Computed values

tetragonal MgMn2O4 in I4_1/a by r2SCAN+U → elastic constant (C11) 247 GPa, elastic constant (C12) 93.9 GPa, elastic constant (C13) 137 GPa, elastic constant (C33) 222 GPa, elastic constant (C44) 90.0 GPa, elastic constant (C66) 32.4 GPa
tetragonal Zn2Ga2Sn in I4/mmm by DFT-r2SCAN → mean Bader charge (Zn) 0.08 e, mean Bader charge (Ga) -0.23 e, mean Bader charge (Sn) 0.29 e
cubic MgTiCuZn in F-43m, P = 15 GPa by PET-OMat-S (machine-learned potential) → lowest optical phonon at the zone centre (negative if imaginary) 158.6 cm⁻¹
rhombohedral Rb2KNaTc2O3(PO4)2 in R3 by DFT-HSE06 → computed least direct gap 3.06 eV, density 3.71 g/cm³, energy above competing phases 61 meV/atom
Sr2MgZn5 in Cmcm by DFT-r2SCAN → volume 23.0 Å³/atom
monoclinic La8Cu7O19 in C2/c by DFT-r2SCAN → energy above hull 31 meV/atom, cohesive energy 5.79 eV/atom, density 6.97 g/cm³
monoclinic RbTlMoO4 in P2_1/m by DFT-r2SCAN → hole mass (along b) 0.62 m_e, hole mass (at 5° from a) 2.4 m_e, hole mass (at 5° from the normal to the ab plane) 13 m_e
tetragonal Y5CoTe4 in I4/m by r2SCAN+rVV10 → field gradient Vzz (Co) -11.7 ×10²¹ V/m², field gradient's asymmetry (Co) 0.02, quadrupole coupling size (Co) 119 MHz, highest NQR line (Co) 25.5 MHz, field gradient Vzz (Te) 5.75 ×10²¹ V/m², field gradient's asymmetry (Te) 0.68
triclinic V6O5F19 in P1 by r2SCAN+U+rVV10 → computed least direct gap 1.82 eV
PdAg4Sn in C2/m by DFT-r2SCAN → permittivity at 633 nm (ε1) -11, permittivity at 633 nm (ε2) 9.9
HfSiO4 in I41/amd by PET-OMAD-S (machine-learned potential) → bulk modulus 222 GPa
MgZnSnSe4 in I-4 by r2SCAN + SOC → valence split off energy 0.36 eV, valence spin splitting 0.00 meV, conduction spin splitting 0.00 meV, conduction spin splitting coefficient α 0.07 eV Å
Ta2RhAu in I4/mmm by DFT-r2SCAN → permittivity at 633 nm (ε1) -9.2, permittivity at 633 nm (ε2) 26
Na4OI2 in I4/mmm, holes by r2SCAN + SOC (remark: The holes are so heavy that they may hop rather than move in bands, which the calculation assumes) → highest power factor over relaxation time (300 K) 10 ×10¹⁰ W/(m K² s), highest power factor over relaxation time (600 K) 17 ×10¹⁰ W/(m K² s), highest power factor over relaxation time (900 K) 16 ×10¹⁰ W/(m K² s)
monoclinic Fe4RhPd5 in C2/m by DFT-r2SCAN → mean Bader basin volume (Fe) 10.9 Å³, mean Bader basin volume (Rh) 16.1 Å³, mean Bader basin volume (Pd) 15.9 Å³
triclinic BaCo2SbF8 in P-1 by r2SCAN+U → computed band gap with spin-orbit coupling 0.00 eV
(100) triclinic Mn(PO4)F surface in P-1, top layer a half-occupied layer of Mn, then F by r2SCAN+U → outer atoms move out from slab middle (Mn) -0.66 Å
orthorhombic Hf2ZrNi2AuZn3 in Amm2 by DFT-r2SCAN → volume 16.1 Å³/atom
tetragonal CuInI4 in I-4 by DFT-HSE06 → computed least direct gap 2.42 eV, computed band gap with spin-orbit coupling 2.16 eV, computed least direct gap with spin-orbit coupling 2.16 eV
tetragonal ScMnCoP2 in I-4m2 by DFT-r2SCAN → colour CIELAB (L*) 71, colour CIELAB (a*) 0.00, colour CIELAB (b*) 1, colour CIELAB (C*) 1
Sc4Pb2C in I4/mmm by DFT-r2SCAN → net magnetic moment 0.00 μB/atom
EuYbH2Br2 in P4mm by DFT-r2SCAN → mean electron effective mass 0.45 m_e
non-crystalline Ta0.73La0.27O2.23 by r2SCAN+rVV10 (remark: a learned potential made the glass) → density 7.25 g/cm³
tetragonal Hg2SnSe4 in I-4 by r2SCAN+rVV10 → net magnetic moment 0.00 μB/atom
tetragonal LiMgLaPd2 in I-4m2 by DFT-PBEsol → lowest optical phonon at the zone centre (negative if imaginary) 81.41 cm⁻¹
trigonal BaGaGeH in P3m1, p-type conduction by HSE06 + SOC → highest power factor over relaxation time (300 K) 7.1 ×10¹⁰ W/(m K² s), highest power factor over relaxation time (600 K) 30 ×10¹⁰ W/(m K² s), highest power factor over relaxation time (900 K) 63 ×10¹⁰ W/(m K² s)
triclinic V2Si2O7 in P-1 by r2SCAN+U → computed band gap 1.67 eV
monoclinic Rb5LiNiSi2O8 in C2/c by r2SCAN+U shifted to the HSE06 gap → refractive index at long wavelengths 1.61, electronic permittivity 2.58, refractive index at 589 nm 1.62, birefringence at long wavelengths 0.052, birefringence at 589 nm 0.060, Abbe number 49
Cd3Ir2Ag in P4/mmm by DFT-HSE06 → volume 17.2 Å³/atom
tetragonal Ca2Ge7O16 in P-4b2, nitrogen incorporated on the oxygen sublattice, atomic position 8i: 0.07, 0.86, 0.34 by DFT-HSE06 → zero phonon line (hole capture at charge -1) 2.61 eV, relaxation energy (hole capture at charge -1) 1.26 eV, mean phonon energy (hole capture at charge -1) 65 meV, lower bound on the Huang Rhys factor (hole capture at charge -1) 19.4, classical barrier to nonradiative capture (hole capture at charge -1) 0.36 eV, emission peak if radiative (hole capture at charge -1) 1.35 eV
(100) tetragonal GeS surface in P4/nmm, top layer a half-occupied layer of GeS, then GeS by r2SCAN+rVV10 → outer atoms move out from slab middle (Ge) 0.02 Å, outer atoms move out from slab middle (S) 0.07 Å
hexagonal NaBaPdH3 in P6_3/mmc, conduction electrons by HSE06 + SOC → highest power factor over relaxation time (300 K) 30 ×10¹⁰ W/(m K² s), highest power factor over relaxation time (600 K) 78 ×10¹⁰ W/(m K² s), highest power factor over relaxation time (900 K) 110 ×10¹⁰ W/(m K² s)